Simulation summary

Task: estimate the r²SCAN+rVV10 with HSE06 band edges result for F-43m InAs(110) on I4/mmm Bi2O2Te(103).
Answer: barrier height for holes going from InAs to Bi2O2Te -0.208 eV and barrier height for electrons going from Bi2O2Te to InAs -0.118 eV

Task: estimate the r²SCAN + SOC result for holes in Zr2Pd2InBi in I-42d (remark: The undoped crystal's own electrons and holes change the coefficient by 10 μV/K or more up to 10¹⁹ per cm³ at 600 K and up to 10²⁰ at 900 K, and the second set's often at heavier doping and lower temperature too. Those values, of which some even have their sign reversed, hang on the gap, and on giving electrons and holes the same relaxation time. HSE06 gives these bands a gap of 0.56 eV).
Answer: Seebeck coefficient (1e+18 cm⁻³ doping, 600 K) -6 μV K⁻¹, Seebeck coefficient (1e+19 cm⁻³ doping, 600 K) 421 μV K⁻¹, Seebeck coefficient (1e+20 cm⁻³ doping, 600 K) 294 μV K⁻¹ and Seebeck coefficient (1e+21 cm⁻³ doping, 600 K) 124 μV K⁻¹

Q: What does r²SCAN with HSE06 band edges give for Cl at the O position in Y2(CO3)3 in I213 (12b site (0.48, 0, 0.25), under growth conditions most favorable to the defect) (remark: further charges may be stable)?
A: The formation energy with the Fermi level at midgap is 1.94 eV.

Q: What does r²SCAN+U+rVV10 give for CrHBr4 in C2/c?
A: The hole effective mass parallel to the layers is 3.2 m_e, the m_dh* is 4.6 m_e, the N_V (300 K) is 2.5e+20 per cm³, the VB1–VB2 splitting in the spin channel of the VBM is 0.00 eV and the E_VBM − E_VBM(opposite spin) is 0.20 eV.

Q: What does r2SCAN meta-GGA give for Ti4NiSi in P4/mcc?
A: The ΔH_f is -0.47 eV/atom.

Q: What does r²SCAN+rVV10 give for C4H14N2O6S2Zn in C2/c?
A: The m*_DOS (electrons) is 3.8 m_e, the 300 K effective density of conduction-band states N_C is 1.9e+20 per cm³, the gap to the next-higher conduction band is 0.00 eV, the effective mass of holes is 8.6 m_e, the m_dh* is 11 m_e and the N_V (300 K) is 8.7e+20 per cm³.

Q: What does r2SCAN meta-GGA give for YAgCr2O8 in I-4?
A: The calculated band gap is 1.44 eV.

Task: estimate the r²SCAN+rVV10 result for CsHg2VBr8 in P-1.
Answer: hole effective mass along a direction 20° from [10−1] 5.2 m_e, effective mass of holes at 20° to the b-axis 6.2 m_e and hole effective mass along a direction 16° from [1−11] 18 m_e

Q: What does HSE06 + SOC give for electrons in Hf3Ni4Sb4 in I-42m?
A: The Seebeck coefficient (1e+18 cm⁻³ doping, 600 K) is -630 μV K⁻¹, the Seebeck coefficient (1e+19 cm⁻³ doping, 600 K) is -436 μV K⁻¹, the Seebeck coefficient (1e+20 cm⁻³ doping, 600 K) is -241 μV K⁻¹ and the Seebeck coefficient (1e+21 cm⁻³ doping, 600 K) is -87 μV K⁻¹.

Q: What does r2SCAN meta-GGA give for ScRhZn in Cmcm?
A: The Bader volume averaged over Sc sites is 11.2 Å3, the Bader volume averaged over Rh sites is 23.4 Å3 and the Bader volume averaged over Zn sites is 15.0 Å3.

Q: What does r2SCAN meta-GGA give for BaMnAsO6 in P312?
A: The Curie temp. is 216 K, the mean-field transition temperature T_MF is 316 K, the Weiss constant θ is 316 K and the energy span of the magnon dispersion is 124 meV.

Task: estimate the r2SCAN meta-GGA result for Sc3Mn2Co7 in R-3m.
Answer: net magnetic moment μ 1.29 Bohr magnetons per atom

Q: What does HSE06 hybrid DFT give for the (11-1) surface of Cu2MgSiTeSe3 in Cm (ending in half a plane of Mg over Se, from the bulk band edges)?
A: The surface IP is 5.52 eV.

Task: estimate the a learned potential result for amorphous SiO2–La2O3–Al2O3 (73.4 mol% SiO2, 15.2 mol% La2O3, 11.4 mol% Al2O3).
Answer: density ρ 3.378 g/cm3, total atomic number density 68.326 atoms/nm³ and average cation coordination number 4.740

Q: What does r2SCAN meta-GGA give for Ba2AgZn4Al3 in P-4m2?
A: The Ba 5d projected DOS at the Fermi level (states/eV per Ba atom) is 0.65, the Ag 4d projected DOS at the Fermi level (states/eV per Ag atom) is 0.042, the Zn 3d projected DOS at the Fermi level (states/eV per Zn atom) is 0.010 and the Al 3p projected DOS at the Fermi level (states/eV per Al atom) is 0.60.

Task: estimate the LAK result for TiNb2Ru3 in P4/mmm.
Answer: near-Fermi-level density of states (DOS, window half-width ≈ 0.2 eV) 1.001 states/eV per atom